C15H17AgN2O2S [P-1] by r2SCAN+rVV10 → electrons per atom (filled shells, N 2p) 3.8, band centre from the valence band top (filled shells, N 2p) -4.38 eV, electrons per atom (filled shells, H 1s) 0.7, band centre from the valence band top (filled shells, H 1s) -5.16 eV, electrons per atom (filled shells, S 3p) 1.5, band centre from the valence band top (filled shells, S 3p) -7.29 eV
C15H17Cl2NO2 [P-1] by r2SCAN+rVV10 → electrons per atom (filled shells, N 2p) 3.4, band centre from the valence band top (filled shells, N 2p) -3.35 eV, electrons per atom (filled shells, Cl 3p) 5.0, band centre from the valence band top (filled shells, Cl 3p) -3.92 eV
C2H8CdCl2N4S2 [Pmn21] by r2SCAN+rVV10 → electrons per atom (filled shells, Cd 4d) 10, band centre from the valence band top (filled shells, Cd 4d) -7.21 eV, electrons per atom (filled shells, C 2p) 1.9, band centre from the valence band top (filled shells, C 2p) -5.97 eV, electrons per atom (filled shells, N 2p) 4.1, band centre from the valence band top (filled shells, N 2p) -5.74 eV
C20H28MgNa2O26 [C2/m] by r2SCAN+rVV10 → electrons per atom (filled shells, H 1s) 0.4, band centre from the valence band top (filled shells, H 1s) -6.48 eV, electrons per atom (filled shells, C 2p) 2.4, band centre from the valence band top (filled shells, C 2p) -4.94 eV, electrons per atom (filled shells, O 2p) 4.8, band centre from the valence band top (filled shells, O 2p) -3.19 eV
BeFrCl₃ [C2/m, No. 12] by r2SCAN+rVV10 → electrons per atom (filled shells, Cl 3p) 5.5, band centre from the valence band top (filled shells, Cl 3p) -1.21 eV
NpBaNa₂F₈ [I4̄m2, No. 119] by r2SCAN+U → electrons per atom (filled shells, F 2p) 5.6, band centre from the valence band top (filled shells, F 2p) -3.09 eV
Zn₄Mg₇Sr₃ [C2/m, No. 12] by DFT (r2SCAN) → electrons per atom (filled shells, Zn 3d) 10, band centre from the Fermi level (filled shells, Zn 3d) -7.28 eV
LaIrSb [P-62m] by DFT (r2SCAN) → electrons per atom (filled shells, Sb 5s) 1.5, band centre from the Fermi level (filled shells, Sb 5s) -10.32 eV, electrons per atom (filled shells, Sb 5p) 3.3, band centre from the Fermi level (filled shells, Sb 5p) -3.94 eV